Simulation summary

| Crystal | Space group | Method | Result |
|---|---|---|---|
| CuCaO2 | P4/mmm | HSE06 | cell volume (Z = 1) 47.00 Å³ |
| Ga2In2P3As | R3m | PBEsol | cell volume (hexagonal axes) 560.8 Å³; number of formula units Z 3 |
| NbTiSi2 | Fm-3m | optB88-vdW | cell volume (16 atoms) 249.4 Å³ |
| NiFeP | P-62m | r2SCAN | cell volume 101.2 Å³; number of formula units Z 3 |
| Li2CaY3S6 | C2/m | PET-OMat-S (machine-learned potential) | cell volume 504.7 Å³; number of formula units Z 2; volume per atom 21.03 Å³ |
| Heusler LuCu2In | Fm-3m | PBE | cell volume (Z = 4) 283.4 Å³ |
| La4O4N | R-3m | r2SCAN+rVV10 | cell volume (hexagonal axes, 27 atoms) 459.8 Å³ |
| NiSiTeO6 | P312 | r2SCAN+U | cell volume (9 atoms) 90.63 Å³ |